Calculated properties

Lu2AsTe (space group P63/mmc)
functional: MACE-MPA-0 (machine-learned potential)
unit cell volume (8 atoms): 202.4 Å³
volume per atom: 25.31 Å³